Crystal	Symmetry	System	Theory	Result
tetragonal NiPdAl2	P4/mmm	-	r2SCAN	E_hull 27 meV/atom; E_coh 4.76 eV/atom; DOS at the Fermi level 0.34 per eV per atom; band value of the electronic specific heat coefficient 3.24 mJ/(mol K²); mass per unit volume 7.01 g cm⁻³
tetragonal MnCoSi2	P4/mmm	-	r2SCAN	E_hull 99 meV/atom; E_coh 4.64 eV/atom; DOS at the Fermi level 0.15 per eV per atom; band value of the electronic specific heat coefficient 1.44 mJ/(mol K²); mass per unit volume 6.82 g cm⁻³
orthorhombic LaPd2Al5	Immm	-	r2SCAN	E_hull 0.0 meV/atom; E_coh 4.52 eV/atom; DOS at the Fermi level 0.30 per eV per atom; band value of the electronic specific heat coefficient 5.60 mJ/(mol K²); mass per unit volume 5.44 g cm⁻³
InGeS3	P-31m	-	r2SCAN+rVV10	Cv (T = 50 K) 29.0 J/(mol K); Cv (T = 100 K) 65.0 J/(mol K); Cv (T = 200 K) 100.5 J/(mol K); Cv (T = 298 K) 112.5 J/(mol K); Cv (T = 600 K) 121.5 J/(mol K); Cv (T = 1000 K) 123.5 J/(mol K)
tetragonal LaVON	P4/nmm	-	r2SCAN	E_hull 214 meV/atom; E_coh 6.14 eV/atom; DOS at the Fermi level 0.39 per eV per atom; band value of the electronic specific heat coefficient 3.64 mJ/(mol K²); mass per unit volume 5.52 g cm⁻³
orthorhombic Co3Ni3Cu2	Pmm2	(1,1) superlattice	PBEsol+DMFT	γ_el 137.44 mJ/(mol K²)
orthorhombic HfAu2Zn8	Immm	-	r2SCAN	E_hull 76 meV/atom; E_coh 2.41 eV/atom; DOS at the Fermi level 0.26 per eV per atom; band value of the electronic specific heat coefficient 6.7 mJ/(mol K²); mass per unit volume 10.35 g cm⁻³; energy of formation including the spin-orbit interaction -0.150 eV/atom
Pd7SnSb2As2	I4/mmm	-	r2SCAN	E_hull 53 meV/atom; E_coh 3.96 eV/atom; DOS at the Fermi level 0.30 per eV per atom; band value of the electronic specific heat coefficient 8.4 mJ/(mol K²); mass per unit volume 8.99 g cm⁻³; energy of formation including the spin-orbit interaction -0.388 eV/atom